Computed values

Within r2SCAN meta-GGA, Sc2SiO5 (space group C2/c, no. 15) is found to have a volume of 12.1 Å³ per atom.

Electrons in Cd3BeTe4 (space group P-43m, no. 215) was studied in r²SCAN+SOC, where its Seebeck coefficient at 300 K (doping 1e+18 per cm³) equals -236 μV/K, its Seebeck coefficient at 300 K (doping 1e+19 per cm³) equals -84 μV/K and its Seebeck coefficient at 300 K (doping 1e+20 per cm³) equals -24 μV/K.

orthorhombic NiGe(001) on a cubic CdTe(100) substrate was studied in r²SCAN+rVV10, where its shortest distance across equals 2.46 Å and its interface dipole equals -1.02 eV.

SrAs (space group P-62m) (at 300 K) was studied in r²SCAN+rVV10, where its lattice thermal conductivity equals 4.5 W/(m K), its isotopically pure lattice thermal conductivity equals 4.5 W/(m K), its lattice thermal conductivity in 100 nm grains equals 3.1 W/(m K), its lattice thermal diffusivity equals 3.4 mm²/s, its isochoric heat capacity equals 1.31 MJ/(m³ K) and its heat capacity weighted anharmonic linewidth percent of frequency equals 1.2.

Within r2SCAN meta-GGA, Ti4ON (space group P2/m) is found to have a volume of 12.2 Å³ per atom.

Within r2SCAN meta-GGA, SrNi3Ge2 (space group C2/m) is found to have a unscreened plasma energy of free electrons of 3.37 eV, a least unscreened plasma energy over polarisations of 2.27 eV, a lowest plasmon of 14.86 eV, a plasmonic quality −ε1/ε2 at 633 nm of 0.45, a sunlight absorbed by an opaque piece of 40 % and a daylight through a 10 nm film of 40 %.

Within r2SCAN meta-GGA, ZnSO4·H2O (space group C2/c) is found to have a mean Bader basin volume (Zn) of 8.7 Å³, a mean Bader basin volume (H) of 1.6 Å³, a mean Bader basin volume (S) of 3.4 Å³ and a mean Bader basin volume (O) of 14.7 Å³.

Within HSE06 hybrid DFT, LiTiP2O7 (space group P21) is found to have an electronic permittivity of 2.69, a refractive index of 1.64, a birefringence of 0.046, a reflectance below the gap of 0.059 and an electronic polarisability of 11.5 Å³ per formula unit.